Computed values

ScAg3 in Pmmn was studied in r²SCAN, where its plasma energy (a) equals 4.7 eV, its plasma energy (b) equals 5.1 eV and its plasma energy (c) equals 3.7 eV.
Experiment gives KO2 (I4/mmm) a formation enthalpy of -280 kJ/mol (tetragonal CaC2 type, 298 K). Within r²SCAN, CaC2-type potassium superoxide is found to have a formation energy of -0.93 eV per atom.
Li on Ca's site in Ca2Al2O5 in Fmmm was studied in r2SCAN with HSE06 band edges (remark: further charges may be stable), where its unpaired electrons (charge 0) equals 1 and its unpaired electrons (charge -1) equals 0.00.
niobium monoxide (NbO) in No. 221 was studied in r²SCAN, where its mean phonon frequency (Nb) equals 193 cm-1 and its mean phonon frequency (O) equals 453 cm-1.